r2SCAN+rVV10 predicts that Ti$_{5}$O$_{2}$ (space group No. 12) has a theoretical E$_{g}$ of 0.0 eV.
vdW-DF-C09 predicts that Fe$_{2}$Co$_{5}$Ni$_{3}$ (space group No. 156) (remark: doubtful: it includes the strain energy of another functional's geometry) has an E$_{form}$ of 0.0 eV atom⁻¹.
r2SCAN+rVV10 with HSE06 band edges predicts that the LiBr(100) (Fm$\bar{3}$m)/Ba$_{2}$ZrO$_{4}$(001) (I4/mmm) interface has a valence band offset ΔE$_{v}$ (positive if lower in Ba$_{2}$ZrO$_{4}$) of -1.36 eV and a conduction band offset ΔE$_{c}$ (positive if lower in Ba$_{2}$ZrO$_{4}$) of 0.165 eV.
PET-OMat-S (machine-learned potential) gives CsDyS$_{2}$ (space group No. 194) a lowest optical phonon frequency at Γ (imaginary shown as negative) of 33.37 cm⁻¹.